Computed values

Q: What does MACE-MPA-0 (machine-learned potential) give for Mg2Zr2Zn (space group I4/mmm)?
A: The lowest Γ-point phonon frequency excluding acoustic modes (imaginary reported as negative) is 86.18 cm⁻¹.

Q: What does DFT (r2SCAN) give for SrCa2O3 (space group Immm)?
A: The lowest Γ-point phonon frequency excluding acoustic modes (imaginary reported as negative) is -191.1 cm⁻¹, the direction-averaged optical dielectric constant is 3.525 and the zero-frequency electronic refractive index (directional average) is 1.878.

Q: What does r2SCAN+rVV10 give for TlYHgS3 (space group Cmcm)?
A: The V/N is 26.0 Å^3/atom.

Q: What does DFT (r2SCAN) give for Pd5SnSi (space group P4/mmm)?
A: The unscreened plasma frequency is 3.5 eV, the Fermi-surface rms of the electron group velocity is 0.72 ×10⁶ m/s, the electron–phonon coupling-weighted log-average phonon energy ħω_log is 13 meV, the λ-weighted rms phonon frequency √⟨ω²⟩ is 18 meV, the Eliashberg function moment 2∫ω α²F(ω) dω is 40 meV² and the phonon energy at which the cumulative electron-phonon coupling λ(ω) reaches half its total is 13 meV.

Q: What does DFT (r2SCAN) give for LiGeBO4 (space group I-4) (at T = 300 K)?
A: The lattice thermal conductivity (k_L) is 22 W/m-K, the k_L (no isotope scattering) is 23 W/m-K, the lattice thermal conductivity at a grain size of 100 nm is 12 W/m-K, the thermal diffusivity due to phonons is 8.6 mm²/s, the constant-volume heat capacity is 2.53 MJ/(m³ K) and the heat-capacity-weighted anharmonic phonon linewidth as a percentage of frequency is 0.82.

Task: estimate the DFT (r2SCAN) result for Ag2SnGeS4 (space group Ama2).
Answer: electron occupation of the 4d subshell per silver atom 9.8, occupied Ag 4d band centre relative to the VBM -3.32 eV, electron occupation of the 5s subshell per tin atom 1.9, occupied Sn 5s band centre relative to the VBM -5.29 eV, electron occupation of the 5p subshell per tin atom 1.6 and electron occupation of the 4s subshell per germanium atom 1.2

Task: estimate the PBE0 result for N on O's site next to a vacancy of La in hexagonal La2O3 (space group P-3m1).
Answer: E(2+/1+) - E_VBM 2.80 eV and E(3-/4-) - E_VBM 3.46 eV

Task: estimate the DFT (r2SCAN) result for Pb3Ga3Ge2SbO14 (space group P321).
Answer: modulus of rigidity (G) 40.6 GPa, Young modulus 107 GPa, negative ratio of transverse to axial strain 0.32, crystallographic density D_x 6.90 g/cc, bulk modulus of elasticity 97.5 GPa and universal anisotropy factor A_U 0.19

Task: estimate the DFT (r2SCAN) result for HfTa2Fe9 (space group R-3m).
Answer: EFG V_zz (Hf) 17.0 ×10²¹ V/m², hafnium electric field gradient (EFG) asymmetry parameter 0.00, absolute value of the nuclear quadrupole coupling constant of hafnium 1388 MHz, highest ν_NQR(Hf) 297 MHz, EFG V_zz (Ta) 6.05 ×10²¹ V/m² and tantalum electric field gradient (EFG) asymmetry parameter 0.00

Task: estimate the DFT (r2SCAN) result for Sc4RhCu2In (space group R-3m).
Answer: elastic tensor component C11 151 GPa, elastic tensor component C12 84.7 GPa, elastic tensor component C13 57.7 GPa, elastic tensor component C33 183 GPa, elastic tensor component C44 38.1 GPa and elastic tensor component C14 -7.2 GPa

Q: What does r2SCAN+U+rVV10 give for Mn(CO3)2 (space group R-3)?
A: The electron affinity (EA) of a single layer is 5.97 eV, the net magnetisation M of the isolated layer is 3 μB per formula unit, the layer thickness between outermost atomic planes is 2.19 angstrom, the lattice strain on going from bulk to free-standing monolayer is 0.3 %, the interlayer spacing in the crystal is 5.02 angstrom and the minimum interlayer atom–atom distance is 3.04 angstrom.

Q: What does hybrid DFT (HSE06) give for Li2BrI (space group P4/mmm)?
A: The average electron effective mass is 0.34 m0.